PET-OMat, harmonic, on a structure that the potential relaxed and DFT didn't run on CuCoB2O5 in P-1 finished: lowest optical phonon at Γ (negative if imaginary) by a learned potential = 51 cm⁻¹, highest phonon at Γ without the LO shift by a learned potential = 1392 cm⁻¹, lowest phonon among the waves that double the cell (negative if imaginary) by a learned potential = 23 cm⁻¹, most imaginary phonon (negative, or 0 if there is none) by a learned potential = 0 cm⁻¹, top of the phonon spectrum by a learned potential = 1462 cm⁻¹, mean phonon frequency by a learned potential = 504 cm⁻¹
a learned potential, harmonic, on a structure that the potential relaxed and DFT didn't run on orthorhombic Ti3Ru2OsP3 in Amm2 finished: lowest optical phonon at Γ (negative if imaginary) by a learned potential = 71 cm⁻¹, highest phonon at Γ without the LO shift by a learned potential = 424 cm⁻¹, lowest phonon among the waves that double the cell (negative if imaginary) by a learned potential = 59 cm⁻¹, most imaginary phonon (negative, or 0 if there is none) by a learned potential = 0 cm⁻¹, top of the phonon spectrum by a learned potential = 441 cm⁻¹, mean phonon frequency by a learned potential = 238 cm⁻¹
a learned potential, harmonic, on a structure that the potential relaxed and DFT didn't run on rhombohedral BaMgO2 in R-3m finished: lowest optical phonon at Γ (negative if imaginary) by a learned potential = 113 cm⁻¹, highest phonon at Γ without the LO shift by a learned potential = 488 cm⁻¹, lowest phonon among the waves that double the cell (negative if imaginary) by a learned potential = -19 cm⁻¹, most imaginary phonon (negative, or 0 if there is none) by a learned potential = -19 cm⁻¹, top of the phonon spectrum by a learned potential = 582 cm⁻¹
a learned potential, harmonic, on a structure that the potential relaxed and DFT didn't run on rhombohedral ZrNb2C2 in R-3m finished: lowest optical phonon at Γ (negative if imaginary) by a learned potential = 123 cm⁻¹, highest phonon at Γ without the LO shift by a learned potential = 613 cm⁻¹, lowest phonon among the waves that double the cell (negative if imaginary) by a learned potential = 59 cm⁻¹, most imaginary phonon (negative, or 0 if there is none) by a learned potential = 0 cm⁻¹, top of the phonon spectrum by a learned potential = 651 cm⁻¹, mean phonon frequency by a learned potential = 362 cm⁻¹
a learned potential, harmonic, on a structure that the potential relaxed and DFT didn't run on YScO3 in R-3 finished: lowest optical phonon at Γ (negative if imaginary) by a learned potential = 175 cm⁻¹, highest phonon at Γ without the LO shift by a learned potential = 632 cm⁻¹, lowest phonon among the waves that double the cell (negative if imaginary) by a learned potential = 90 cm⁻¹, most imaginary phonon (negative, or 0 if there is none) by a learned potential = 0 cm⁻¹, top of the phonon spectrum by a learned potential = 735 cm⁻¹, mean phonon frequency by a learned potential = 350 cm⁻¹